Calculated properties

HSE06 run on CoNi12Ag3 in P4/mmm, no. 123 (remark: doubtful: the cell isn't fully relaxed) finished: calculated band gap = 0.0 eV
HSE06 run on Cs2Cd2SeS2 in C2/m, no. 12 finished: calculated band gap = 1.9 eV
HSE06+D3 run on Ba2Al2Se5 in P-3m1, no. 164 finished: calculated band gap = 2.6 eV
HSE06 run on Al3BN4 in P-43m, no. 215, +1% (110) biaxial strain, out-of-plane dimension fixed finished: calculated band gap = 4.5 eV